First-principles data

At the DFT-r2SCAN level, BaZrO3 (barium zirconium oxide) [Imma] shows a maximum polar-mode LO frequency ωLO of 691 cm^-1.
According to DFT-r2SCAN, PtGeTe [P2_13] has a maximum polar-mode LO frequency ωLO of 226 cm^-1.
At the DFT-r2SCAN level, tetragonal Na3PS4 [P-421c] shows a maximum polar-mode LO frequency ωLO of 562 cm^-1.
At the r2SCAN+U and HSE06 level, Zr9VO20 (zirconium vanadium oxide) [P1] shows a maximum polar-mode LO frequency ωLO of 783 cm^-1.